Within DFT-r2SCAN, BaCuCmO2(BO3) [P4bm] is found to have an energy above hull of 0.0 meV/atom, a cohesive energy of 6.01 eV/atom, a density of 7.89 g/cm³, a net moment of 0.00 μB per formula unit and a formation energy with spin-orbit coupling of -2.654 eV/atom.